Formula  Symmetry  experiment  Method  Remark  Formation energy [eV/atom]
tetragonal trizinc diphosphide  -  formation enthalpy -165.3 kJ/mol (298 K)  r2SCAN meta-GGA  -  -0.27
ScGa2  I41/amd  -  r2SCAN meta-GGA  -  -0.56
PtCd15Ge8Si8P32  P-4  -  r²SCANh  -  -0.24
IrCoCu2Al6  P3m1  -  DFT-LDA  doubtful: it includes the strain energy of another functional's geometry  -0.48